DFT results

Cu<sub>2</sub>MnZrS<sub>4</sub> (space group I-42m, No. 121) by r²SCAN shifted to the HSE06 gap -> refractive index in the long-wavelength limit 2.73, high-frequency dielectric constant 7.46, refractive index at 589 nm 3.09, double refraction at long wavelengths 0.075, birefringence at a wavelength of 589 nm 0.118, direct absorption onset at α = 1 μm⁻¹ 2.50 eV
Sr<sub>3</sub>Cu<sub>3</sub>(PO<sub>4</sub>)<sub>4</sub> (space group P2<sub>1</sub>/c, No. 14) by r²SCAN shifted to the HSE06 gap -> refractive index in the long-wavelength limit 1.67, high-frequency dielectric constant 2.80, refractive index at 589 nm 1.70, double refraction at long wavelengths 0.081, birefringence at a wavelength of 589 nm 0.093, Abbe value 36
Si2H2S3 (space group P-421c) by r²SCAN+rVV10 shifted to the HSE06 gap -> refractive index in the long-wavelength limit 2.08, high-frequency dielectric constant 4.32, refractive index at 589 nm 2.14, double refraction at long wavelengths 0.002, birefringence at a wavelength of 589 nm 0.003, Abbe value 25
C<sub>13</sub>H<sub>8</sub>Cl<sub>4</sub>N<sub>2</sub> (space group P-1, No. 2) by r²SCAN+rVV10 shifted to the HSE06 gap -> refractive index in the long-wavelength limit 1.84, high-frequency dielectric constant 3.40, refractive index at 589 nm 1.91, double refraction at long wavelengths 0.394, birefringence at a wavelength of 589 nm 0.472, Abbe value 16
PSeS3 (space group P21/c) by r²SCAN+rVV10 shifted to the HSE06 gap -> refractive index in the long-wavelength limit 2.43, high-frequency dielectric constant 5.90, refractive index at 589 nm 2.62, double refraction at long wavelengths 0.341, birefringence at a wavelength of 589 nm 0.437, direct absorption onset at α = 1 μm⁻¹ 2.75 eV
K3Tm3US8 (space group R-3m) by r²SCAN+rVV10 shifted to the HSE06 gap -> refractive index in the long-wavelength limit 2.06, high-frequency dielectric constant 4.24, refractive index at 589 nm 2.13, double refraction at long wavelengths 0.138, birefringence at a wavelength of 589 nm 0.173, Abbe value 19
Na<sub>2</sub>PbGeCl<sub>6</sub> (space group R3, No. 146) by r²SCAN shifted to the HSE06 gap + SOC -> refractive index in the long-wavelength limit 1.91, high-frequency dielectric constant 3.65, refractive index at 589 nm 1.98, double refraction at long wavelengths 0.007, birefringence at a wavelength of 589 nm 0.010, Abbe value 17
Hf<sub>2</sub>ON<sub>2</sub> (space group P1, No. 1) by r²SCAN shifted to the HSE06 gap -> refractive index in the long-wavelength limit 2.49, high-frequency dielectric constant 6.19, refractive index at 589 nm 2.59, double refraction at long wavelengths 0.028, birefringence at a wavelength of 589 nm 0.034, Abbe value 20
Ag<sub>2</sub>Hf<sub>3</sub>OF<sub>12</sub> (space group R-3m, No. 166) by r²SCAN shifted to the HSE06 gap -> refractive index in the long-wavelength limit 1.65, high-frequency dielectric constant 2.72, refractive index at 589 nm 1.66, double refraction at long wavelengths 0.017, birefringence at a wavelength of 589 nm 0.018, Abbe value 75
FrCrF<sub>4</sub> (space group P-62m, No. 189) by r²SCAN+U shifted to the HSE06 gap -> refractive index in the long-wavelength limit 1.55, high-frequency dielectric constant 2.39, refractive index at 589 nm 1.56, double refraction at long wavelengths 0.009, birefringence at a wavelength of 589 nm 0.010, Abbe value 71
CsAgPS<sub>3</sub> (space group C2/m, No. 12) by r²SCAN+rVV10 shifted to the HSE06 gap -> refractive index in the long-wavelength limit 2.15, high-frequency dielectric constant 4.63, refractive index at 589 nm 2.24, double refraction at long wavelengths 0.065, birefringence at a wavelength of 589 nm 0.076, Abbe value 16
BaAgZrF<sub>7</sub> (space group Pnma, No. 62) by r²SCAN shifted to the HSE06 gap -> refractive index in the long-wavelength limit 1.58, high-frequency dielectric constant 2.51, refractive index at 589 nm 1.60, double refraction at long wavelengths 0.021, birefringence at a wavelength of 589 nm 0.022, Abbe value 76
K<sub>6</sub>SnBr<sub>8</sub> (space group R-3, No. 148) by r²SCAN+rVV10 shifted to the HSE06 gap -> refractive index in the long-wavelength limit 1.78, high-frequency dielectric constant 3.18, refractive index at 589 nm 1.84, double refraction at long wavelengths 0.004, birefringence at a wavelength of 589 nm 0.006, Abbe value 19
Rb3Pm2TmTe6 (space group C2/m) by r²SCAN+rVV10 shifted to the HSE06 gap -> refractive index in the long-wavelength limit 2.48, high-frequency dielectric constant 6.14, refractive index at 589 nm 2.78, double refraction at long wavelengths 0.164, birefringence at a wavelength of 589 nm 0.302, direct absorption onset at α = 1 μm⁻¹ 2.77 eV
NaMgBi (space group P4/nmm, No. 129) by r²SCAN shifted to the HSE06 gap + SOC -> refractive index in the long-wavelength limit 3.51, high-frequency dielectric constant 12.3, refractive index at 589 nm 3.76, double refraction at long wavelengths 0.285, birefringence at a wavelength of 589 nm 0.114, direct absorption onset at α = 1 μm⁻¹ 0.46 eV
NaFe2(SO3)2(OH)·H2O (space group P-1) by r²SCAN+U+rVV10 shifted to the HSE06 gap -> refractive index in the long-wavelength limit 1.72, high-frequency dielectric constant 2.97, refractive index at 589 nm 1.75, double refraction at long wavelengths 0.098, birefringence at a wavelength of 589 nm 0.106, Abbe value 40